First-principles data

r²SCAN+rVV10 run on Zr2Al4C5 (R-3m) finished: adhesion energy per unit area on Zn(0001) calculated with r2SCAN+rVV10 = 1.08 J m⁻²